Calculated properties

HSE06 hybrid DFT run on monoclinic lead titanium oxide (space group C2/m) finished: volume of the conventional unit cell (Z = 4) = 285.1 Å³
DFT (PBEsol) run on GaPO4 (space group I-4) finished: volume of the conventional unit cell (12 atoms) = 180.2 Å³
r2SCAN meta-GGA run on rhombohedral Ag3BS3 (space group R3c) finished: volume of the conventional unit cell (hexagonal axes) = 832.0 Å³, number of atoms in the cell = 42
HSEsol run on PdAu4Sn (space group P-1) finished: volume of the conventional unit cell = 103.3 Å³, number of atoms in the cell = 6, volume per atom = 17.21 Å³
optB88-vdW run on tetragonal V2RhSi2 (space group P4/mbm) finished: volume of the conventional unit cell = 134.4 Å³, number of formula units Z = 2
PBE0 run on tetragonal Li31MnO8SCl15 (space group P4mm) finished: volume of the conventional unit cell = 744.8 Å³, number of formula units Z = 1, volume per atom = 13.30 Å³
r2SCAN+rVV10 run on monoclinic Tl2Pb2Se3 (space group C2/m) finished: volume of the conventional unit cell (Z = 2) = 424.9 Å³
DFT (PBEsol) run on orthorhombic TiTaAl2 (space group Pmmm) finished: volume of the conventional unit cell (4 atoms) = 64.17 Å³
r2SCAN+U run on neltnerite (CaMn6SiO12) finished: volume of the conventional unit cell = 1706 Å³, number of formula units Z = 8
r2SCAN+D3(BJ) run on tetragonal hafnium(IV) chloride (space group I-42m) finished: volume of the conventional unit cell (Z = 2) = 313.7 Å³
LAK run on B2 PdIn finished: volume of the conventional unit cell (2 atoms) = 37.42 Å³
r2SCAN+U run on tetragonal Mn6VO8 (space group P-42m) finished: volume of the conventional unit cell = 206.8 Å³, number of formula units Z = 1
r2SCAN meta-GGA run on Sr2MnP2 (space group Ibam) finished: volume of the conventional unit cell (20 atoms) = 505.8 Å³
PET-OMAD-S (machine-learned potential) run on Ba2LaNbS6 (space group C2/m) finished: volume of the conventional unit cell (Z = 2) = 525.9 Å³, volume per atom = 26.29 Å³
r2SCAN meta-GGA run on tetragonal Cu5Zn2Ga (space group I4/mmm) finished: volume of the conventional unit cell (Z = 2) = 197.0 Å³
r2SCAN meta-GGA run on Hf3Al3C5 (space group P63/mmc) finished: volume of the conventional unit cell = 261.1 Å³, number of formula units Z = 2
r2SCAN meta-GGA run on tetragonal ordered Ba0.5Sr0.5MgBi2 (space group I4mm) finished: volume of the conventional unit cell (16 atoms) = 535.4 Å³, volume per atom = 33.46 Å³
SevenNet-0+D3(BJ) (machine-learned potential) run on tetragonal YLuPAsO8 (space group I-4m2) finished: volume of the conventional unit cell (24 atoms) = 296.3 Å³, volume per atom = 12.35 Å³
MACE-MPA-0 (machine-learned potential) run on tetragonal Ba2SrZr3O9 (space group P4/mmm) finished: volume of the conventional unit cell = 228.1 Å³, number of atoms in the cell = 15
MACE-MPA-0 (machine-learned potential) run on orthorhombic ScInO3 (space group Pna21) finished: volume of the conventional unit cell (Z = 4) = 243.8 Å³
r2SCAN meta-GGA run on triclinic RbW5ReAsTe7 (space group P1) finished: volume of the conventional unit cell = 396.4 Å³, number of atoms in the cell = 15
MACE-MPA-0+D3(BJ) (machine-learned potential) run on monoclinic Mg3CdHgSeTe4 (space group Cm) finished: volume of the conventional unit cell = 653.3 Å³, number of formula units Z = 2
HISS run on orthorhombic Mn2Co3Al (space group Cmmm) (remark: doubtful: the cell isn't fully relaxed) finished: volume of the conventional unit cell (Z = 2) = 172.4 Å³
DFT (PBEsol) run on rock-salt niobium(IV) carbide finished: volume of the conventional unit cell (8 atoms) = 88.08 Å³
DFT (PBEsol) run on tetragonal AlGe2TaO6 (space group P4/mmm) finished: volume of the conventional unit cell (10 atoms) = 114.2 Å³
r2SCAN meta-GGA run on Pd5Zn2Si (space group Pbam) finished: volume of the conventional unit cell = 225.2 Å³, number of formula units Z = 2
DFT (PBEsol) run on SnO2 (space group C2/c) finished: volume of the conventional unit cell = 385.7 Å³, number of formula units Z = 8
DFT-LDA run on cubic SrHfPb2O6 (space group F-43m) finished: volume of the conventional unit cell = 560.5 Å³, number of formula units Z = 4
MACE-MPA-0 (machine-learned potential) run on rhombohedral BaAg2Zn (space group R-3m) finished: volume of the conventional unit cell (hexagonal axes, 12 atoms) = 326.9 Å³
PET-MAD-S 1.6 (machine-learned potential) run on MgY3Ir3Zn2 (space group Amm2) finished: volume of the conventional unit cell = 348.8 Å³, number of atoms in the cell = 18, volume per atom = 19.38 Å³
r2SCAN meta-GGA run on OsReO6 (space group P4/mmm) finished: volume of the conventional unit cell = 104.6 Å³, number of formula units Z = 1, volume per atom = 13.08 Å³
PET-OMat-S (machine-learned potential) run on orthorhombic IrCo2PdSi4 (space group Pmmm) finished: volume of the conventional unit cell = 99.71 Å³, number of formula units Z = 1